Task: estimate the r²SCAN+D3(BJ) result for NbTe2Br2 [P-1].
Answer: largest Br–ligand distance in the first coordination shell 2.826 Å